First-principles data

Task: estimate the r2SCAN meta-GGA result for Pd6SbTi (P4/mmm).
Answer: resistivity times mean free path along worst axis 29.3 ×10⁻¹⁶ Ω m²

Q: What does r2SCAN meta-GGA give for Y2Ga9Al (P4/mmm)?
A: The resistivity times mean free path along worst axis is 14.0 ×10⁻¹⁶ Ω m².

Q: What does r2SCAN meta-GGA give for Ge4IrPd3 (Pm)?
A: The resistivity times mean free path along worst axis is 36.8 ×10⁻¹⁶ Ω m².

Task: estimate the r²SCAN+rVV10 result for La4S7Sc (Cm).
Answer: resistivity times mean free path along worst axis 361 ×10⁻¹⁶ Ω m²

Task: estimate the r2SCAN meta-GGA result for CGaTaTi (P6_3mc).
Answer: resistivity times mean free path along worst axis 21.6 ×10⁻¹⁶ Ω m²

Task: estimate the r2SCAN meta-GGA result for Ga3Ir2Y2 (C2/m).
Answer: resistivity times mean free path along worst axis 20.4 ×10⁻¹⁶ Ω m²

Q: What does r2SCAN meta-GGA give for La4ZnC (C2/c)?
A: The resistivity times mean free path along worst axis is 42.6 ×10⁻¹⁶ Ω m² and the spin polarisation of current is -11 %.

Q: What does r2SCAN meta-GGA give for Pd3PtW2 (Pmm2)?
A: The resistivity times mean free path along worst axis is 23.5 ×10⁻¹⁶ Ω m².